Calculated properties

Y2RuPd (P4/mmm) by r²SCAN → reflectance at a wavelength of 450 nm 46 %, reflectance at a wavelength of 550 nm 49 %, reflectance at a wavelength of 633 nm 46 %, reflectance at a wavelength of 650 nm 46 %
monoclinic Pt3Si(10-1)/cubic Ge(110) interface by r²SCAN+rVV10 → shortest interatomic distance across the interface 2.40 angstrom, interface dipole 0.67 eV